crystal, symmetry, method, remark, total spin moment [μB per formula unit]
InCuPd2, I4/mmm, DFT-PBEsol, -, 0.00
BeFe2(SO4)F4, Amm2, r2SCAN+U, -, 0.00
CuSiO3, R3c, mBEEF, another spin order may be lower, 1.0
Cu2Pt9Ni, P4/mmm, DFT (r2SCAN), -, 0.00
VCo, Pm-3m, DFT (r2SCAN), -, 1.96
AlPd2Sc, Pnma, DFT (r2SCAN), -, 0.00
In3Zn2CdLi3As3P3, Pmm2, DFT (r2SCAN), -, 0.00
SnMg3Cs2P4, Ibam, r2SCAN+rVV10, -, 0.00
AlCoFe4, P4/mmm, DFT-PBEsol, -, 8.62
CoI2, Pnnm, r2SCAN+U+rVV10, -, 0.00
PbHgMn4, P-6m2, DFT-PBEsol, -, 0.19
Co6Zn3Sn2Pb, Immm, DFT (r2SCAN), another spin order may be lower, 4.04